Task: estimate the r2SCAN meta-GGA result for Ni3GaGe3 (R-3).
Answer: per-atom electron population of the occupied Ge(4s) states 1.4, occupied Ge 4s band centre relative to E_F -9.39 eV, per-atom electron population of the occupied Ge(4p) states 2.8 and occupied Ge 4p band centre relative to E_F -4.53 eV

Q: What does r2SCAN meta-GGA give for Pr3WO6(BO3) (P63)?
A: The per-atom electron population of the occupied O(2p) states is 4.9 and the occupied O 2p band centre relative to the VBM is -1.97 eV.